First-principles data

CdHgCl2 (R-3m, rhombohedral) by HSE06 → calculated bandgap 1.78 eV
Zr4CN3 (R-3m, rhombohedral), at p = 9 GPa by r2SCAN → calculated bandgap 0.00 eV
HgAsP (C2, monoclinic) by HSE06 → calculated bandgap 0.00 eV
Fe3Ga2Ge (P6/mmm) by r2SCAN → calculated bandgap 0.00 eV